Calculated properties

formula & space group & method & result \\
\hline
YCo$_2$Ge$_2$ & I4/mmm & MACE-MPA-0 (machine-learned potential) & unit cell volume 159.7 Å³; number of formula units Z 2 \\
Li$_2$MoS$_4$ & Fd$\bar{3}$m & r²SCAN & unit cell volume 1128 Å³; number of atoms in the cell 56; volume per atom 20.14 Å³ \\
Zr$_3$TaSi$_4$ & Pm & MACE-MPA-0 (machine-learned potential) & unit cell volume (8 atoms) 136.1 Å³ \\
Ag2Mn2TiSe6 & P-31m & MACE-MPA-0 (machine-learned potential) & unit cell volume (Z = 1) 235.8 Å³ \\
LuPb$_3$ & Pm$\bar{3}$m & r²SCAN & unit cell volume 112.8 Å³; number of formula units Z 1 \\
Cr$_2$AgTe$_4$ & Fd$\bar{3}$m & PET-OMat-S (machine-learned potential) & unit cell volume 1522 Å³; number of formula units Z 8; volume per atom 27.17 Å³ \\
HfZrN$_2$Cl$_2$ & C2/m & PET-OMat-S+D3(BJ) (machine-learned potential) & unit cell volume 407.3 Å³; number of atoms in the cell 24; volume per atom 16.97 Å³ \\
CdSn$_3$GeTe$_4$Se & P3m1 & r2SCANh & unit cell volume (Z = 1) 314.3 Å³ \\
In$_2$AlAs$_2$Bi & Imm2 & PBEsol & unit cell volume (Z = 2) 351.0 Å³ \\
Lu$_3$BiIn$_4$Te$_6$Se$_2$ & R$\bar{3}$m & r²SCAN & unit cell volume (hexagonal axes) 1556 Å³; number of atoms in the cell 48; volume per atom 32.42 Å³ \\
Li$_3$BP$_2$O$_8$ & P$\bar{1}$ & r²SCAN & unit cell volume 278.9 Å³; number of formula units Z 2 \\
ScZrSi$_2$Bi$_2$ & P4mm & r2SCAN+SOC & unit cell volume 131.9 Å³; number of formula units Z 1 \\
Sr2IrNiO6 & I4/m & MACE-MPA-0 (machine-learned potential) & unit cell volume 253.7 Å³; number of formula units Z 2; volume per atom 12.69 Å³ \\
HgPO2F2 & P-1 & vdW-DF3-opt2 & unit cell volume (12 atoms) 195.4 Å³ \\
GaTaO$_4$ & Pbcn & r2SCAN+D3(BJ) & unit cell volume (Z = 4) 251.5 Å³ \\
CuRuSi$_2$ & P4/mmm & PET-OMat-S (machine-learned potential) & unit cell volume 156.3 Å³; number of atoms in the cell 12 \\